Calculated properties

At the r²SCAN+rVV10 and HSE06 level, Cs2RuCl6 (Fm-3m, No. 225) shows an electronic permittivity of 3.22, an ionic permittivity of 1.89, a refractive index of 1.80, a birefringence of 0.000, a reflectance below the gap of 0.081 and an electronic polarisability of 26.3 Å³ per formula unit.

At the r²SCAN+U and HSE06 level, CaMn4O6 (P21, No. 4) shows an electronic permittivity of 4.92, an ionic permittivity of 13.2, a refractive index of 2.22, a birefringence of 0.338, a reflectance below the gap of 0.143 and an electronic polarisability of 16.6 Å³ per formula unit.